Calculated properties

r²SCAN predicts that YIn2N3 in Cmc21 has a unit cell volume of 392.6 Å³ and a number of formula units Z of 4.
PBE gives GeCSe4 in Cc a unit cell volume (Z = 4) of 657.4 Å³.
PET-MAD-S 1.6 (machine-learned potential) predicts that Zr3NbCN3 in Amm2 has a unit cell volume (Z = 2) of 192.6 Å³.
PBEsol gives antifluorite dilithium telluride a unit cell volume (Z = 4) of 268.0 Å³.
r2SCAN+D3(BJ) gives C8H20Cu2I2N4S4 in P-1 a unit cell volume (40 atoms) of 482.2 Å³.
PBEsol predicts that barium aluminum tantalate in Fm-3m has a unit cell volume of 500.7 Å³, a number of atoms in the cell of 40 and a volume per atom of 12.52 Å³.
r²SCAN gives ScAl3N4 in Cm a unit cell volume of 181.3 Å³ and a number of formula units Z of 2.
HSE06 predicts that barium manganese cobalt phosphide (BaMnCoP2) in I-4m2 (remark: doubtful: the cells may be in different spin or electronic states, so their differences needn't come from the stated change) has a unit cell volume (10 atoms) of 175.8 Å³.
r2SCAN+rVV10 predicts that Ga4SeTe5 in R-3m has a unit cell volume (hexagonal axes) of 784.1 Å³, a number of formula units Z of 3 and a volume per atom of 26.14 Å³.
PET-OMat-S (machine-learned potential) gives GaAlSb2 in P3m1 a unit cell volume of 120.6 Å³ and a number of atoms in the cell of 4.
r²SCAN gives intermetallic LuOsBe in P63/mmc a unit cell volume (6 atoms) of 98.34 Å³.
r²SCAN predicts that platinum gold antimonide (PtAuSb) in C2/m has a unit cell volume of 241.3 Å³, a number of formula units Z of 4 and a volume per atom of 20.11 Å³.
MACE-MPA-0 (machine-learned potential) gives Hg2Sn2STe3 in Pmmm a unit cell volume of 234.5 Å³, a number of atoms in the cell of 8 and a volume per atom of 29.31 Å³.
PBEsol gives zinc selenate in F-43m a unit cell volume of 392.9 Å³ and a number of formula units Z of 4.
PBEsol gives tin monocarbide in R3m a unit cell volume (hexagonal axes, Z = 27) of 859.7 Å³.
r²SCAN predicts that Ta2WSiC in Cmcm has a unit cell volume of 276.0 Å³ and a number of formula units Z of 4.
PET-OMAD-S (machine-learned potential) predicts that cobalt nickel silicide (CoNiSi4) in P4/mmm has a unit cell volume of 75.95 Å³, a number of formula units Z of 1 and a volume per atom of 12.66 Å³.
PBE+D3(BJ) gives Al3As2Sb in Imm2 a unit cell volume (Z = 2) of 296.9 Å³.
r²SCAN predicts that Li3FeMoO5 in P1 has a unit cell volume of 263.7 Å³ and a number of formula units Z of 3.
HSE12s+SOC predicts that CaYCd2 in Fm-3m has a unit cell volume (Z = 4) of 437.6 Å³.
PBEsol predicts that sodium lithium rhodium hydride (Na2LiRhH6) in Fm-3m has a unit cell volume (40 atoms) of 371.0 Å³ and a volume per atom of 9.276 Å³.
r²SCAN predicts that cesium silver gold hydride (Cs2AgAuH6) in I4/mmm has a unit cell volume of 376.6 Å³, a number of atoms in the cell of 20 and a volume per atom of 18.83 Å³.
PBE predicts that B2 CoGa in Pm-3m has a unit cell volume of 24.16 Å³, a number of atoms in the cell of 2 and a volume per atom of 12.08 Å³.
HSE06 predicts that Cu3VS4 in P-43m has a unit cell volume of 144.6 Å³ and a number of formula units Z of 1.
BEEF-vdW gives ordered In0.25Al0.75P in P-43m a unit cell volume of 177.1 Å³ and a number of atoms in the cell of 8.
r²SCAN gives intermetallic Sr12Zn5In in Immm a unit cell volume (Z = 2) of 1383 Å³.
PBE gives intermetallic MoRe in R-3m a unit cell volume (hexagonal axes, Z = 3) of 92.74 Å³.
r²SCAN predicts that gallium orthovanadate in I-4 has a unit cell volume (Z = 2) of 232.6 Å³ and a volume per atom of 19.38 Å³.
r²SCAN predicts that indium zirconium nitride (InZrN) in P-4m2 has a unit cell volume of 820.8 Å³ and a number of atoms in the cell of 48.
PBEsol predicts that copper osmium nitride (Cu4OsN4) in P-43m has a unit cell volume (9 atoms) of 98.52 Å³ and a volume per atom of 10.95 Å³.
r²SCAN predicts that ZnSi3C2N2 in P-4m2 has a unit cell volume (8 atoms) of 82.08 Å³.
r²SCAN gives TiMoRu3Co3 in P4mm a unit cell volume (Z = 1) of 101.5 Å³ and a volume per atom of 12.68 Å³.